DFT results

We ran r2SCAN+rVV10, against HSE06's band edges on interstitial H in monoclinic GaIn<sub>2</sub>Te<sub>3</sub> (C2/m, no. 12) (remark: relaxed again to a volume 8% smaller than its try's) and found that its defect donor level below the conduction band edge is 0.65 eV, its acceptor charge transition level referenced to the VBM is 0.94 eV, its depth of the defect's deepest level from the nearer band edge is 0.65 eV and its formation energy of interstitial H⁺ with the Fermi level at the valence band maximum is 0.63 eV.
When an O vacancy defect in pure-silica zeolite A (SiO<sub>2</sub>) is calculated with r2SCAN, against HSE06's band edges, the defect donor level below the conduction band edge is 6.16 eV and the depth of the defect's deepest level from the nearer band edge is 1.22 eV.
When a substitutional Co impurity at the Ni site in O1-NiO<sub>2</sub> (P-3m1, no. 164) is calculated with r2SCAN+rVV10, against HSE06's band edges, the defect donor level below the conduction band edge is 1.96 eV, the acceptor charge transition level referenced to the VBM is 1.76 eV, the depth of the defect's deepest level from the nearer band edge is 0.73 eV, the defect-related photoluminescence (PL) peak energy is 1.68 eV and the defect capture barrier E<sub>b</sub> (classical) is 9.69 eV.
We ran r2SCAN, against HSE06's band edges on a substitutional Si impurity at the P site in orthorhombic ordered In<sub>0.4</sub>Al<sub>0.6</sub>P (Cmc2<sub>1</sub>, no. 36) and found that its defect donor level below the conduction band edge is 2.29 eV, its depth of the impurity acceptor level above the top of the valence band is 0.59 eV and its depth of the defect's deepest level from the nearer band edge is 0.59 eV.